| compound | space group | case | method | mean atomic volume [Å^3/atom] |
|---|---|---|---|---|
| orthorhombic Ca2Cu3O5 | Immm | - | r2SCAN+U | 11 |
| orthorhombic Cu10MgSr | Pmmm | - | r²SCAN | 15 |
| tetragonal In2SnY | P4/mmm | - | r2SCAN+rVV10 | 25 |
| monoclinic IrMoNi | P2_1/m | (001) plane strained biaxially by -0.5% | PBEsol | 13 |
| tetragonal AcB12Ce | P4/mmm | - | r²SCAN | 10 |
| orthorhombic BrCl4Mn2 | Fdd2 | - | r2SCAN+U+rVV10 | 24 |
| Mg2Si2PSbAs2 | C2 | - | vdW-DF3-opt1 | 24 |
| tetragonal CdCuPd2 | I4/mmm | - | r²SCAN | 15 |
| Ru2ZrGe | P4/mmm | - | PET-OMat-S (machine-learned potential) | 16 |
| triclinic AsBi3O6 | P-1 | - | r²SCAN | 17 |
| MgAg2Ga | P4/mmm | - | r²SCAN | 17 |
| monoclinic InLaRh | C2/m | - | r²SCAN | 24 |
| rhombohedral CoF6Ir | R-3 | - | PBEsol | 12 |
| monoclinic Al2Cu3ScSe6 | C2 | - | rVV10 | 23 |
| trigonal Ni3Pb4Pt2 | P3m1 | at p = 6 GPa | PBEsol | 18 |
| rhombohedral InPdPtSr | R3m | - | r²SCAN | 24 |